Within r2SCAN+U, monoclinic BaCo₃O₆ (space group C2/m) (at T = 300 K) is found to have a lattice thermal conductivity κ_L of 26 W/m-K, a κ_lat without phonon-isotope scattering of 26 W/m-K, a κ_L at 100 nm grain size of 19 W/m-K, a phonon thermal diffusivity of 11 mm²/s, a volumetric heat capacity at constant volume of 2.31 MJ/(m³ K) and a heat-capacity-weighted phonon–phonon linewidth in per cent of frequency of 0.62.
Within r2SCAN+U+rVV10, hexagonal Rb₃W₂Cl₉ (space group P6₃/mmc) (at T = 300 K) is found to have a κ_lat (a axis) of 0.41 W/m-K, a phonon thermal conductivity along b of 0.41 W/m-K and a lattice thermal conductivity along the c axis of 0.45 W/m-K.
Within r²SCAN, Ca2SiO4 (space group P21/c) (at 600 K) is found to have a κ_lat (a axis) of 2.5 W/m-K, a phonon thermal conductivity along b of 2.1 W/m-K and a lattice thermal conductivity along the c axis of 2.4 W/m-K.
monoclinic Sr₂ZnBiAs (space group P2₁/m) (at T = 300 K) was studied in r2SCAN+rVV10, where its κ_lat (a axis) equals 0.99 W/m-K, its phonon thermal conductivity along b equals 2.4 W/m-K and its lattice thermal conductivity along the c axis equals 0.90 W/m-K.
Within r²SCAN, monoclinic ZnPdGaO₄ (space group C2/m) (at T = 300 K) is found to have a lattice thermal conductivity κ_L of 8.4 W/m-K, a κ_lat without phonon-isotope scattering of 8.5 W/m-K, a κ_L at 100 nm grain size of 5.2 W/m-K, a phonon thermal diffusivity of 2.9 mm²/s, a volumetric heat capacity at constant volume of 2.96 MJ/(m³ K) and a heat-capacity-weighted phonon–phonon linewidth in per cent of frequency of 2.9.
Within r²SCAN, orthorhombic ScNbCo₂Bi₂ (space group Pmn2₁) (at T = 300 K) is found to have a lattice thermal conductivity κ_L of 11 W/m-K, a κ_lat without phonon-isotope scattering of 11 W/m-K, a κ_L at 100 nm grain size of 6.3 W/m-K, a phonon thermal diffusivity of 5.4 mm²/s, a volumetric heat capacity at constant volume of 2.05 MJ/(m³ K) and a heat-capacity-weighted phonon–phonon linewidth in per cent of frequency of 0.53.
orthorhombic yttrium fluorosulfide (space group Pnma) (at T = 300 K) was studied in r²SCAN, where its lattice thermal conductivity κ_L equals 4.4 W/m-K, its κ_lat without phonon-isotope scattering equals 4.4 W/m-K, its κ_L at 100 nm grain size equals 3.2 W/m-K, its phonon thermal diffusivity equals 2.4 mm²/s, its volumetric heat capacity at constant volume equals 1.81 MJ/(m³ K) and its heat-capacity-weighted phonon–phonon linewidth in per cent of frequency equals 3.2.
Ba4CoNbO8 (space group Cmmm) (at 600 K) was studied in r2SCAN+U, where its lattice thermal conductivity κ_L equals 2.2 W/m-K, its κ_lat without phonon-isotope scattering equals 2.2 W/m-K, its κ_L at 100 nm grain size equals 1.8 W/m-K, its phonon thermal diffusivity equals 0.89 mm²/s, its volumetric heat capacity at constant volume equals 2.50 MJ/(m³ K) and its heat-capacity-weighted phonon–phonon linewidth in per cent of frequency equals 6.4.
tetragonal Ca₂Bi (space group I4/mmm) (at T = 300 K) was studied in r2SCAN+rVV10, where its lattice thermal conductivity κ_L equals 2.9 W/m-K, its κ_lat without phonon-isotope scattering equals 3.0 W/m-K, its κ_L at 100 nm grain size equals 1.9 W/m-K, its phonon thermal diffusivity equals 2.4 mm²/s, its volumetric heat capacity at constant volume equals 1.23 MJ/(m³ K) and its heat-capacity-weighted phonon–phonon linewidth in per cent of frequency equals 2.2.
orthorhombic SrAl₂Se₄ (space group Cccm) (at T = 600 K) was studied in r2SCAN+rVV10, where its lattice thermal conductivity κ_L equals 1.4 W/m-K, its κ_lat without phonon-isotope scattering equals 1.4 W/m-K, its κ_L at 100 nm grain size equals 1.1 W/m-K, its phonon thermal diffusivity equals 0.90 mm²/s, its volumetric heat capacity at constant volume equals 1.53 MJ/(m³ K) and its heat-capacity-weighted phonon–phonon linewidth in per cent of frequency equals 3.0.
Within r²SCAN, rhombohedral NaErS₂ (space group R3̄m) (at T = 600 K) is found to have a κ_lat (a axis) of 2.5 W/m-K, a phonon thermal conductivity along b of 2.5 W/m-K and a lattice thermal conductivity along the c axis of 1.1 W/m-K.
Within r²SCAN, Ca2MoN3 (space group P-1) (at 300 K) is found to have a lattice thermal conductivity κ_L of 3.6 W/m-K, a κ_lat without phonon-isotope scattering of 3.6 W/m-K, a κ_L at 100 nm grain size of 2.8 W/m-K, a phonon thermal diffusivity of 1.7 mm²/s, a volumetric heat capacity at constant volume of 2.17 MJ/(m³ K) and a heat-capacity-weighted phonon–phonon linewidth in per cent of frequency of 2.8.
Ag2MgTiS4 (space group I-4) (at 300 K) was studied in r²SCAN, where its κ_lat (a axis) equals 0.66 W/m-K, its phonon thermal conductivity along b equals 0.66 W/m-K and its lattice thermal conductivity along the c axis equals 0.62 W/m-K.
monoclinic InAl₂Sb₃ (space group Cc) (at T = 300 K) was studied in r2SCAN+rVV10, where its lattice thermal conductivity κ_L equals 15 W/m-K, its κ_lat without phonon-isotope scattering equals 16 W/m-K, its κ_L at 100 nm grain size equals 4.7 W/m-K, its phonon thermal diffusivity equals 12 mm²/s, its volumetric heat capacity at constant volume equals 1.25 MJ/(m³ K) and its heat-capacity-weighted phonon–phonon linewidth in per cent of frequency equals 0.44.
Within r2SCAN+U, trigonal MgMnAsO₆ (space group P3̄1c) (at T = 300 K) (remark: metallic, and in good metals electrons carry most of the heat; the lattice part leaves out scattering by electrons, so may be too high) is found to have a κ_lat (a axis) of 10 W/m-K, a phonon thermal conductivity along b of 10 W/m-K and a lattice thermal conductivity along the c axis of 4.7 W/m-K.
Y3AgGeS7 (space group P63) (at 600 K) was studied in r²SCAN, where its lattice thermal conductivity κ_L equals 0.81 W/m-K, its κ_lat without phonon-isotope scattering equals 0.82 W/m-K, its κ_L at 100 nm grain size equals 0.76 W/m-K, its phonon thermal diffusivity equals 0.42 mm²/s, its volumetric heat capacity at constant volume equals 1.93 MJ/(m³ K) and its heat-capacity-weighted phonon–phonon linewidth in per cent of frequency equals 5.8.